amorphous Sb27Ge22Sn15Te36
functional: r2SCAN+rVV10
remark: a learned potential made the glass; this method failed its lab check; its conductivities tend to be low
Allen-Feldman thermal conductivity (100 K): 0.161 W/(m K)
Allen-Feldman thermal conductivity (150 K): 0.167 W/(m K)
Allen-Feldman thermal conductivity (200 K): 0.169 W/(m K)
Allen-Feldman thermal conductivity (250 K): 0.171 W/(m K)
Allen-Feldman thermal conductivity (400 K): 0.172 W/(m K)
Allen-Feldman thermal conductivity (500 K): 0.172 W/(m K)

amorphous 51TiO$_{2}$-49MgO (mol%)
functional: r2SCAN+rVV10
remark: a learned potential made the glass; this method failed its lab check; its conductivities tend to be low
Allen-Feldman thermal conductivity (600 K): 1.59 W/(m K)

amorphous In74Mg26 oxide
functional: r2SCAN+rVV10
remark: a learned potential made the glass; this method failed its lab check; its conductivities tend to be low
Allen-Feldman thermal conductivity (600 K): 0.917 W/(m K)

amorphous Si37B33Al30 oxide
functional: r2SCAN+rVV10
remark: a learned potential made the glass; this method failed its lab check; its conductivities tend to be low
Allen-Feldman thermal conductivity (600 K): 0.986 W/(m K)

amorphous Si$_{21}$B$_{53}$N$_{26}$ (2.115 g/cm3)
functional: r2SCAN+rVV10
remark: a learned potential made the glass; this method failed its lab check; its conductivities tend to be low
Allen-Feldman thermal conductivity (600 K): 1.18 W/(m K)

amorphous Hf$_{0.64}$La$_{0.36}$O$_{1.149}$N$_{0.447}$
functional: r2SCAN+rVV10
remark: a learned potential made the glass; this method failed its lab check; its conductivities tend to be low
Allen-Feldman thermal conductivity (100 K): 0.404 W/(m K)
Allen-Feldman thermal conductivity (150 K): 0.533 W/(m K)
Allen-Feldman thermal conductivity (200 K): 0.627 W/(m K)
Allen-Feldman thermal conductivity (250 K): 0.694 W/(m K)
Allen-Feldman thermal conductivity (400 K): 0.798 W/(m K)
Allen-Feldman thermal conductivity (500 K): 0.830 W/(m K)

amorphous Si$_{0.8}$Ca$_{0.2}$O$_{0.826}$N$_{0.649}$
functional: r2SCAN+rVV10
remark: a learned potential made the glass; this method failed its lab check; its conductivities tend to be low
Allen-Feldman thermal conductivity (100 K): 0.434 W/(m K)
Allen-Feldman thermal conductivity (150 K): 0.645 W/(m K)
Allen-Feldman thermal conductivity (200 K): 0.798 W/(m K)
Allen-Feldman thermal conductivity (250 K): 0.911 W/(m K)
Allen-Feldman thermal conductivity (400 K): 1.11 W/(m K)
Allen-Feldman thermal conductivity (500 K): 1.18 W/(m K)

amorphous 37Ta$_{2}$O$_{5}$-13.7SiO$_{2}$-49.3TeO$_{2}$ (mol%)
functional: r2SCAN+rVV10
remark: a learned potential made the glass; this method failed its lab check; its conductivities tend to be low
Allen-Feldman thermal conductivity (100 K): 0.312 W/(m K)
Allen-Feldman thermal conductivity (150 K): 0.414 W/(m K)
Allen-Feldman thermal conductivity (200 K): 0.486 W/(m K)
Allen-Feldman thermal conductivity (250 K): 0.540 W/(m K)
Allen-Feldman thermal conductivity (400 K): 0.632 W/(m K)
Allen-Feldman thermal conductivity (500 K): 0.664 W/(m K)